{"formula": "monoclinic dibismuth tetroxide (BiO2)", "sg": "C2/c, monoclinic", "case": "fluorine incorporated on the oxygen sublattice, Wyckoff position 8f (0.18, 0.44, 0.66), chemical potentials set by the host's decomposition products", "xc": "r2SCAN with HSE06 band edges", "remark": "further charges may be stable", "formation energy in the +1 charge state with the Fermi level at the valence band maximum [eV]": -1.16, "formation energy in the -1 charge state with the Fermi level at the valence band maximum [eV]": 3.04}
{"formula": "monoclinic C10H6Br2Cl2CuF2N2", "sg": "P2_1/c, monoclinic", "xc": "r2SCAN+rVV10", "average Cu Bader charge [e]": 1.02, "average C Bader charge [e]": 0.34, "average N Bader charge [e]": -1.31, "average H Bader charge [e]": 0.14, "average Br Bader charge [e]": -0.01, "average Cl Bader charge [e]": -0.63}
{"formula": "wurtzite zinc monoxide", "sg": "P6_3mc, hexagonal", "xc": "HSE", "calculated minimum direct band gap [eV]": 2.347, "measured": "band gap = 3.3 eV (298 K)"}
{"formula": "orthorhombic TaW2B4", "sg": "Immm, orthorhombic", "case": "[100], [010] shear strain component = +1.12%", "xc": "r²SCAN", "remark": "doubtful: the differences between the cells may be largely numerical noise or rounding", "589 nm reflectivity [%]": 68.54, "refractive index at a wavelength of 589 nm": 2.760, "k at 589 nm": 4.577, "refractive index at a wavelength of 193 nm": 2.175, "k at 193 nm": 2.277}
{"formula": "Ba2AuGa3Al4", "sg": "P-4m2", "xc": "r²SCAN", "unscreened plasma frequency [eV]": 3.90, "RMS Fermi velocity [×10⁵ m/s]": 6.10, "electrical resistivity times electron MFP [×10⁻¹⁶ Ω m²]": 21.6, "ωp,min [eV]": 2.34, "maximum plasma frequency [eV]": 4.48, "resistivity scaling figure of merit ρλ for the best axis [×10⁻¹⁶ Ω m²]": 17.0}
{"formula": "MgTe", "sg": "F-43m", "case": "Mg vacancy, in the growth that favours it most", "xc": "r2SCAN+rVV10 with HSE06 band edges", "formation energy in the +2 charge state with the Fermi level at the valence band maximum [eV]": 1.07, "formation energy in the -1 charge state with the Fermi level at the valence band maximum [eV]": 2.98, "formation energy in the -2 charge state with the Fermi level at the valence band maximum [eV]": 4.79}
{"formula": "LiO2", "sg": "Immm", "xc": "r²SCAN", "ε2^inter(3 eV)": 0.49, "ε2^inter(5 eV)": 3.4}
{"formula": "hexagonal Pm3MgAlS7", "sg": "P6_3, hexagonal", "xc": "r²SCAN", "CBM effective mass [m_e]": 1.80}
{"formula": "orthorhombic NiSi(001)/ferroelectric orthorhombic ZrO2(100)", "xc": "r2SCAN+rVV10", "shortest interatomic distance across the interface [Å]": 1.71, "interface dipole potential [eV]": 0.31}
{"formula": "cubic LaIrGe", "sg": "P2_13, cubic", "xc": "r²SCAN", "per-atom electron population of the occupied Ge(4s) states": 1.4, "occupied Ge 4s band centre relative to EF [eV]": -9.05, "per-atom electron population of the occupied Ge(4p) states": 2.8, "occupied Ge 4p band centre relative to EF [eV]": -3.17}
{"formula": "K2NiF4-type calcium orthosilicate", "sg": "I4/mmm, tetragonal", "case": "at p = 8 GPa", "xc": "r²SCAN", "CBM effective mass [m_e]": 0.60}
{"formula": "NiAs-type magnesium selenide", "case": "-0.75% equibiaxial strain in (0001)", "xc": "r²SCAN", "remark": "without LO-TO splitting", "ω_max(Γ) [cm^-1]": 376}
{"formula": "orthorhombic silver sesquioxide (Ag2O3)", "sg": "Fdd2, orthorhombic", "case": "silver vacancy", "xc": "r2SCAN with HSE06 band edges", "E(2+/1+) - E_VBM [eV]": 0.19, "E_CBM - E(2+/1+) [eV]": 1.56, "E(1+/1-) - E_VBM [eV]": 1.54, "E_CBM - E(1+/1-) [eV]": 0.21}
{"formula": "monoclinic W2VS3Se3", "sg": "Cm, monoclinic", "case": "-1.5% equibiaxial strain in (100)", "xc": "PBEsol+DMFT", "largest screened d-shell local moment in the paramagnetic phase [μB]": 0.341, "largest instantaneous d-electron local moment [μB]": 1.814, "quasiparticle mass renormalization": 1.230}
{"formula": "YNiB", "sg": "P213", "case": "no spin", "xc": "r²SCAN", "average volume per atom [Å³ per atom]": 14.5}
{"formula": "(110)-oriented orthorhombic RbCdZrF7 surface", "sg": "Cmcm, orthorhombic", "case": "top layer a half layer of Rb, then F, from the bulk band edges", "xc": "r²SCAN", "E_vac − E_VBM [eV]": 8.46}